* AgRuSr2N in P4/mmm: DFT-r2SCAN cell volume (5 atoms) 111.6 Å³, volume per atom 22.31 Å³
* Mg2BaP2 in I4/mmm: PET-OMAD-S (machine-learned potential) unit cell volume (10 atoms) 234.3 Å³, volume per atom 23.43 Å³
* IrBa8O2 in C2/m: r2SCAN+rVV10 unit cell volume 1062 Å³, number of atoms in the cell 22
* MgNbTe2Cl in P3m1: HSE06+D3 volume of the conventional unit cell (5 atoms) 113.8 Å³
* AuCsF4 in I4/mcm: DFT-r2SCAN conventional cell volume (24 atoms) 518.4 Å³, volume per atom 21.60 Å³
* GaRu2 in P2_1/m: PET-OMat-S (machine-learned potential) conventional cell volume (6 atoms) 83.47 Å³
* Sn4AuCuZrHf in Pmm2: DFT-PBEsol conventional cell volume (Z = 1) 160.9 Å³, volume per atom 20.11 Å³
* Cd3ZnSe2STe in Pm: DFT-PBE conventional cell volume 228.8 Å³, number of atoms in the cell 8, volume per atom 28.60 Å³
* BSF in P2_1/m: r2SCAN+rVV10 unit-cell volume 89.40 Å³, number of atoms in the cell 6, volume per atom 14.90 Å³
* AgTi3 in Pm-3m: DFT-r2SCAN volume of the unit cell 67.84 Å³, number of formula units Z 1
* zinc-blende AlP: revPBE+D3(BJ) volume of the conventional unit cell 159.8 Å³, number of formula units Z 4
* CdCaCs2H6 in Fm-3m: PBE0 unit cell volume (Z = 4) 703.2 Å³, volume per atom 17.58 Å³
* GaY3Se6 in Cmc2_1: MACE-MPA-0 (machine-learned potential) unit cell volume 1062 Å³, number of formula units Z 4
* Hf2Si2SeS in P4/nmm: DFT-r2SCAN unit cell volume 209.8 Å³, number of formula units Z 2
* TiHf2S3Se3 in P3m1: PBE+D3(BJ) unit cell volume (9 atoms) 196.2 Å³
* USbSe in P4/nmm: DFT-r2SCAN cell volume V (6 atoms) 158.1 Å³, volume per atom 26.35 Å³
* CuBS2 in Cmc21: r2SCAN+rVV10 cell volume V 273.9 Å³, number of formula units Z 4
* thortveitite-type In2Ge2O7 in C2/m: DFT-r2SCAN unit cell volume (Z = 2) 285.3 Å³, volume per atom 12.97 Å³
* BiSb3SeTe5 in Cm: PBE+D3(BJ) volume of the conventional unit cell 620.9 Å³, number of formula units Z 2
* MoHfLi2O6 in R3: r2SCAN+U cell volume V (hexagonal axes) 318.0 Å³, number of atoms in the cell 30
* Ta2Ti2Ba3O12 in Pn-3m: DFT-HSE06 volume of the conventional unit cell 505.8 Å³, number of atoms in the cell 38
* Ga2Zn6Ca3Sr in R3m: DFT-PBEsol unit cell volume (hexagonal axes) 712.4 Å³, number of formula units Z 3
* Rh3Y2GeH2 in R-3m: DFT-r2SCAN unit cell volume (hexagonal axes) 343.9 Å³, number of atoms in the cell 24, volume per atom 14.33 Å³
* Sn2AlV2 in Cmce: DFT-PBE unit-cell volume 716.8 Å³, number of atoms in the cell 40, volume per atom 17.92 Å³